Calculated properties

[r2SCAN+U] mullite-type GdMn2O5: energy above the ground-state hull = 0.0 meV per atom, D_calc = 6.43 g/cm³; vs experiment: density = 6.46 g/cm³ (X-ray)
[r2SCAN meta-GGA] Tl2Cu(CO3)2 (P21/c): m*_DOS (electrons) = 15 m_e, NC (300 K) = 1.5e+21 cm^-3, energy distance to the next-lowest conduction band with the same spin orientation = 0.00 eV, mh* = 3.9 m_e, density of states effective mass of holes = 4.6 m_e, Nv at room temperature = 2.4e+20 cm^-3